First-principles data

ZnSnCl₆ (R3̄) by DFT (PBEsol) -> unit cell volume (hexagonal axes, 24 atoms) 543.8 Å³
Pb₄V₂O₄(Se₂O₅)(SeO₃)₄ (Fdd2) by B3LYP -> unit cell volume 4493 Å³, number of formula units Z 8
HgZnSe₂ (R3m) by DFT (PBEsol) -> unit cell volume (hexagonal axes) 611.6 Å³, number of formula units Z 6
FeMg5Cd (Ama2) by DFT (PBEsol) (remark: not the ground state) -> unit cell volume (28 atoms) 558.2 Å³